crystal	symmetry	theory	remark	net moment per formula unit [μB]
YZrCo<sub>8</sub>B<sub>2</sub>	Cmmm, orthorhombic	r2SCAN meta-GGA	-	0.00
RaCrO4	I41/amd	r²SCAN+U	-	0.00
SrMnSi	P4/nmm, tetragonal	r2SCAN meta-GGA	other calculations of this phase find no net moment	2.30
Sr2Ni2Sn	C2/c	DFT (PBE)	-	0.00
SrPtAl	P4/nmm, tetragonal	r²SCAN+rVV10	-	0.00
Mn<sub>2</sub>IrCo<sub>2</sub>NiAl<sub>2</sub>	Imma, orthorhombic	r2SCAN meta-GGA	another spin order may be lower	9.20
MnPd<sub>5</sub>	P-62m, hexagonal	r2SCAN meta-GGA	not the ground state	5.61
Fe<sub>2</sub>O(AsO<sub>4</sub>)	I4<sub>1</sub>md, tetragonal	r²SCAN+U	-	0.00
Pt<sub>5</sub>AgP	P4/mmm, tetragonal	r²SCAN+rVV10	-	0.00
RbUI<sub>6</sub>	R-3, rhombohedral	r²SCAN+rVV10	-	0.00
PTeI	R3m	HSE06+D3	-	0.00
Hf<sub>5</sub>O<sub>2</sub>N<sub>5</sub>	C2/m, monoclinic	r2SCAN meta-GGA	-	0.00
Pt<sub>3</sub>Ga<sub>2</sub>Al<sub>3</sub>Si	I-4m2, tetragonal	r2SCAN meta-GGA	-	0.00
CrMoSi3C5	R3m	r2SCAN meta-GGA	another spin order may be lower	2.06
TiIrGe	Pnma, orthorhombic	r2SCAN meta-GGA	-	0.00
HfCo5	Cmmm	DFT (PBEsol)	-	5.39